{"formula": "ZrTeO5", "sg": "C2/c", "xc": "r²SCAN", "conventional cell volume (28 atoms) [Å³]": 354.2}